MnGe₄S₂Se₃ (space group No. 160) | DFT (PBEsol) (remark: not the ground state) | net magnetisation: 5.0 μB per formula unit
BaAl₃O₁₀B₃ (space group No. 198) | DFT (r2SCAN) | net magnetisation: 0.00 μB per formula unit
MnP-type nickel monogermanide | DFT (r2SCAN) | net magnetisation: 0.00 μB per formula unit
AlOCl (space group Pmmn) | SCAN | net magnetisation: 0.00 μB per formula unit
Sc₂In intermetallic (space group No. 189) | DFT (r2SCAN) | net magnetisation: 1.21 μB per formula unit
GGG garnet | B3LYP (remark: in its own antiferromagnetic order) | net magnetisation: 0.00 μB per formula unit
barium manganese oxide BaMn₃O₆ (space group No. 14) | r2SCAN+U | net magnetisation: 0.00 μB per formula unit
MnFe₃Ga₄ intermetallic (space group No. 146) | DFT (r2SCAN) (remark: another spin order may be lower) | net magnetisation: 9.48 μB per formula unit